Crystal & Space group & Method & Result \\
\hline
α-copper(I) azide & - & rVV10 & cell volume (32 atoms) 418.6 Å³; volume per atom 13.08 Å³ \\
lanthanum zirconate (La2Zr2O7) & C2/m & GGA-PBEsol & cell volume 393.6 Å³; number of formula units Z 2 \\
Cd4 Se5 Zn1 & I-4 & r²SCAN & cell volume 549.8 Å³; number of atoms in the cell 20 \\
Hg1 Se2 Zn1 & P6_3mc & GGA-PBEsol & cell volume 203.6 Å³; number of formula units Z 2; volume per atom 25.45 Å³ \\
Ge2 Rh1 Te6 V1 & R3 & PBE+D3(BJ) & cell volume (hexagonal axes) 775.4 Å³; number of formula units Z 3 \\
C1 Hf2 Rh6 & Fm-3m & vdW-DF3-opt2 & cell volume (Z = 4) 507.5 Å³ \\
Zn3SSe2 & I-4m2 & revPBE+D3(BJ) & cell volume (12 atoms) 263.3 Å³; volume per atom 21.94 Å³ \\
Nb1 Sn2 Ta1 Y2 & P-4m2 & PET-MAD-S 1.6 (machine-learned potential) & cell volume (6 atoms) 144.1 Å³ \\